Simulation summary

cubic tin telluride (110) on a cubic copper tantalum selenide (110) substrate by r2SCAN+rVV10 → work of separation 0.65 J/m², shortest distance across 2.49 Å, interface dipole -0.11 eV
α-Al(111) on a zircon-type terbium vanadate (100) substrate by r2SCAN+rVV10 (remark: this method failed a lab check: work of separation) → work of separation 0.845 J/m²
P4/mmm FeNi(100) on Fd-3m CoCr2O4(110) by r2SCAN+rVV10 (remark: this method failed a lab check: work of separation) → work of separation 2.07 J/m²
cubic LaCd(110) on an α-Ta(110) substrate by r2SCAN+rVV10 → work of separation 2.86 J/m², shortest distance across 2.97 Å, contact potential -1.79 eV
hexagonal magnesium(10-10) on a rhombohedral gallium fluoride (01-12) substrate by r2SCAN+rVV10 (remark: this method failed a lab check: work of separation) → work of separation 1.82 J/m²
tetragonal MnGa(001) on a face-centered cubic silver(100) substrate, lattice match 3 by r2SCAN+rVV10 → work of separation 2.37 J/m², shortest distance across 2.59 Å
bcc sodium(100) on a tetragonal PdHg(111) substrate, lattice match 4 by r2SCAN+rVV10 → work of separation 1.62 J/m², shortest distance across 2.82 Å, contact potential -1.88 eV
tantalum nitride (10-11) (P-62m) on a vacancy-ordered double perovskite cesium zirconium chloride (100) substrate by r2SCAN+rVV10 (remark: this method failed a lab check: work of separation) → work of separation 0.36 J/m²
monoclinic arsenic triselenide (010) on a cubic zinc diselenide (110) substrate by r2SCAN+rVV10 → work of separation 0.345 J/m², shortest distance across 3.00 Å, interface dipole -0.361 eV
delafossite PtCoO2(0001) on a rhombohedral lanthanum aluminate (0001) substrate by r2SCAN+rVV10 (remark: this method failed a lab check: work of separation) → work of separation 2.22 J/m²
trigonal Ni2In3(01-11) on a cubic titanium carbide (100) substrate by r2SCAN+rVV10 → work of separation 2.47 J/m², shortest distance across 1.93 Å, contact potential -0.34 eV
cubic cobalt aluminide (110) on a B2 VTc(110) substrate by r2SCAN+rVV10 → work of separation 4.68 J/m², shortest distance across 2.31 Å, contact potential 0.174 eV
Pa-3 ZnSe2(100) on Pa-3 MgSe2(100) by r2SCAN+rVV10 → work of separation 0.973 J/m², shortest distance across 2.61 Å, interface dipole 0.228 eV
P4mm PbTiO3(100) on Pnma Sb2Se3(100) by r2SCAN+rVV10 → work of separation 0.397 J/m², shortest distance across 2.69 Å, interface dipole 0.325 eV
tetragonal Ba4As2O(001) on an orthorhombic LaAsTe(001) substrate by r2SCAN+rVV10 → work of separation 0.783 J/m², shortest distance across 3.07 Å, interface dipole -0.922 eV
hexagonal molybdenum mononitride (10-10) on a NaCl-type holmium arsenide (100) substrate by r2SCAN+rVV10 → work of separation 1.73 J/m², shortest distance across 2.30 Å
orthorhombic YGe(010) on a β-WP2(111) substrate by r2SCAN+rVV10 → work of separation 2.61 J/m², shortest distance across 2.49 Å, contact potential -0.21 eV
orthorhombic barium titanate (100) on a cubic Mg3NF3(100) substrate by r2SCAN+rVV10 → work of separation 3.09 J/m², shortest distance across 2.02 Å, interface dipole 1.29 eV
hexagonal YGa2(0001) on a cubic rubidium selenide (111) substrate by r2SCAN+rVV10 (remark: this method failed a lab check: work of separation) → work of separation 0.63 J/m²
titanium disilicide (010) (Fddd) on a trigonal SrMg2As2(10-11) substrate by r2SCAN+rVV10 (remark: this method failed a lab check: work of separation) → work of separation 1.02 J/m²
rhenium(0001)/titanium dioxide (110) (brookite structure) by r2SCAN+rVV10 (remark: this method failed a lab check: a work of adhesion's change between two substrates) → work of separation 1.37 J/m², work of adhesion (at most twice the metal's surface energy) 1.37 J/m², contact angle 125 degrees
P4/nmm Bi2OS2(001) on P-3m1 La2O3(0001) by r2SCAN+rVV10 → work of separation 0.44 J/m², shortest distance across 2.91 Å, interface dipole 0.25 eV
trigonal Sb2Te(0001) on an orthorhombic barium metasilicate (001) substrate by r2SCAN+rVV10 (remark: this method failed a lab check: work of separation) → work of separation 0.273 J/m²
trigonal tantalum hemicarbide (0001) on a cubic indium antimonide (111)A substrate by r2SCAN+rVV10 (remark: this method failed a lab check: work of separation) → work of separation 3.04 J/m²
trigonal Rb2PtC2(10-10) on a hexagonal molybdenum disulfide (0001) substrate by r2SCAN+rVV10 → work of separation 0.334 J/m², shortest distance across 3.33 Å, interface dipole -2.29 eV
hexagonal aluminum nitride (10-10) on a ferroelectric orthorhombic hafnium oxide (100) substrate by r2SCAN+rVV10 → work of separation 2.35 J/m², shortest distance across 1.79 Å, interface dipole -0.60 eV
cubic magnesium stannide (111) on a rhombohedral RbDyO2(0001) substrate by r2SCAN+rVV10 → work of separation 0.173 J/m², shortest distance across 3.72 Å, interface dipole 1.15 eV
fcc rhodium(100) on a L12 ScRh3(100) substrate, lattice match 2 by r2SCAN+rVV10 → work of separation 5.77 J/m², shortest distance across 2.65 Å, contact potential 0.254 eV
trigonal BaMg2Sb2(0001) on a tetragonal Bi2OS2(001) substrate by r2SCAN+rVV10 → work of separation 0.67 J/m², shortest distance across 2.58 Å
Fm-3m TaC(100) on P63mc Al4SiC4(10-10) by r2SCAN+rVV10 (remark: this method failed a lab check: work of separation) → work of separation 1.99 J/m²
Pm-3m LaMg(110) on I4/mcm Nb5Si3(110), fit 2 by r2SCAN+rVV10 → work of separation 2.57 J/m², shortest distance across 2.67 Å, contact potential -0.756 eV
cubic lanthanum monosulfide (100) on a L21 Co2MnGe(100) substrate by r2SCAN+rVV10 → work of separation 2.13 J/m², shortest distance across 2.20 Å, contact potential -2.16 eV